Computed values

| compound | space group | theory | remark | result |
|---|---|---|---|---|
| O6SnSrW | P312, no. 149 | PBE0-1/3 | - | volume of the conventional unit cell 129.4 Å³; number of formula units Z 1 |
| yttrium platinum antimonide (YPtSb) | F-43m, no. 216 | GGA-PBEsol | - | volume of the conventional unit cell 278.4 Å³; number of formula units Z 4 |
| Si8TaTi3 | Cm, no. 8 | GGA-PBE | - | volume of the conventional unit cell 348.2 Å³; number of atoms in the cell 24 |
| Al3Ga2O8 | C2/m, no. 12 | MACE-MPA-0 (machine-learned potential) | - | volume of the conventional unit cell 263.0 Å³; number of atoms in the cell 26; volume per atom 10.11 Å³ |
| CuMgO2 | P4mm, no. 99 | LDA | doubtful: it relaxed to a cell whose proportions differ from the given one's by over 8% | volume of the conventional unit cell 129.7 Å³; number of atoms in the cell 12 |
| NiAs-type CrSb | P63/mmc | MACE-MPA-0 (machine-learned potential) | - | volume of the conventional unit cell 84.92 Å³; number of formula units Z 2 |
| Cu2InGa | P4/mmm | GGA-PBEsol | - | volume of the conventional unit cell 60.52 Å³; number of formula units Z 1 |
| Nb3V3IrAu | R3 | PET-OMat-S (machine-learned potential) | - | volume of the conventional unit cell (hexagonal axes) 381.8 Å³; number of atoms in the cell 24 |
| Ta2NS | Amm2 | GGA-PBEsol | - | volume of the conventional unit cell (Z = 6) 330.3 Å³; volume per atom 13.76 Å³ |
| gallium sesquitelluride (Ga2Te3) | I4_1md, no. 109 | r²SCAN | - | volume of the conventional unit cell 713.3 Å³; number of formula units Z 4 |
| NiRu | R-3m, no. 166 | GGA-PBE | - | volume of the conventional unit cell (hexagonal axes) 74.98 Å³; number of atoms in the cell 6 |
| AlInSe2Te | R3m, no. 160 | vdW-DF-C09 | - | volume of the conventional unit cell (hexagonal axes, 15 atoms) 377.6 Å³; volume per atom 25.17 Å³ |
| cubic sodium tungsten bronze Na3O12W4 | Im-3m, no. 229 | r²SCAN | - | volume of the conventional unit cell 458.1 Å³; number of atoms in the cell 38; volume per atom 12.05 Å³ |
| As4B2Ga3Sb | R3m, no. 160 | MACE-MPA-0+D3(BJ) (machine-learned potential) | - | volume of the conventional unit cell (hexagonal axes, Z = 3) 590.8 Å³ |
| AgF3Ge | Pbca, no. 61 | r²SCAN | - | volume of the conventional unit cell (Z = 8) 681.6 Å³ |
| MgPbSnTe4Zn | P2/m, no. 10 | r²SCAN | - | volume of the conventional unit cell (8 atoms) 233.4 Å³ |
| C2MoNZr2 | P3m1, no. 156 | PET-OMAD-S (machine-learned potential) | - | volume of the conventional unit cell (Z = 1) 69.25 Å³ |
| Br6NbRb | F-43m, no. 216 | HSEsol | - | volume of the conventional unit cell (32 atoms) 1160 Å³; volume per atom 36.24 Å³ |
| BiSSc2 | Pnma, no. 62 | r²SCAN | - | volume of the conventional unit cell (Z = 4) 366.2 Å³ |
| Al2RhRu | Fm-3m, no. 225 | PET-MAD-S 1.6 (machine-learned potential) | - | volume of the conventional unit cell (16 atoms) 212.3 Å³; volume per atom 13.27 Å³ |
| AgCa2Cu3Ni6 | Imm2, no. 44 | MACE-MPA-0 (machine-learned potential) | - | volume of the conventional unit cell 357.2 Å³; number of atoms in the cell 24; volume per atom 14.88 Å³ |
| HfMo2N2 | Immm, no. 71 | PET-OMAD-S (machine-learned potential) | - | volume of the conventional unit cell 117.3 Å³; number of atoms in the cell 10 |
| Cd8Se3Te5 | Pm, no. 6 | GGA-PBE | - | volume of the conventional unit cell 544.7 Å³; number of formula units Z 1; volume per atom 34.04 Å³ |
| Sc2IrCu | Fm-3m | MACE-MPA-0 (machine-learned potential) | - | volume of the conventional unit cell 272.3 Å³; number of formula units Z 4 |
| CaMg2Bi2 | P-3m1 | LAK | - | volume of the conventional unit cell (5 atoms) 156.2 Å³; volume per atom 31.23 Å³ |
| CGe4 | I-4m2, no. 119 | GFN1-xTB (tight binding) | - | volume of the conventional unit cell (20 atoms) 384.6 Å³ |
| ordered ScVSn0.25Ge0.75 | Amm2, no. 38 | r²SCAN | - | volume of the conventional unit cell 426.5 Å³; number of atoms in the cell 24 |
| MoNbRu6 | P4/mmm, no. 123 | PET-OMat-S (machine-learned potential) | - | volume of the conventional unit cell 116.5 Å³; number of atoms in the cell 8 |
| TlPdF6 | C2/c | r2SCAN+rVV10 | - | volume of the conventional unit cell (32 atoms) 440.0 Å³ |
| Ta | Im-3m | GGA-PBE | - | volume of the conventional unit cell 36.58 Å³; number of atoms in the cell 2 |
| AlGaSb2 | P3m1, no. 156 | GGA-PBEsol | - | volume of the conventional unit cell 346.2 Å³; number of formula units Z 3 |
| FeMn4RuTi6 | I4/mmm, no. 139 | PET-OMat-S (machine-learned potential) | - | volume of the conventional unit cell 323.2 Å³; number of formula units Z 2; volume per atom 13.47 Å³ |